V13Mo2 (space group P-1, triclinic); DFT (r2SCAN); magnetic moment at the Mo site -0.05 μ_B
C10H14MnN4O8 (space group P-1, triclinic); r2SCAN+rVV10; magnetic moment at the Mn site 4.17 μ_B
Gd2Ag (space group I4/mmm, tetragonal); DFT (r2SCAN); magnetic moment at the Gd site 7.44 μ_B
FeNi14Sb (space group P4/mmm, tetragonal); DFT (r2SCAN); magnetic moment at the Fe site 3.22 μ_B